DFT results

* GeAs2Te2 [R-3m, No. 166]: r2SCAN+rVV10 cell volume (hexagonal axes, 15 atoms) 381.9 Å³
* BaHo2Te4 [Pnma]: r2SCAN+rVV10 cell volume (Z = 4) 975.0 Å³
* Ta3S [P4/nmm, No. 129]: r2SCAN+D4 cell volume 139.2 Å³, number of formula units Z 2, volume per atom 17.40 Å³
* Ga5SbN4As2 [P3m1, No. 156]: PET-MAD-S 1.6 (machine-learned potential) cell volume (Z = 1) 185.0 Å³, volume per atom 15.42 Å³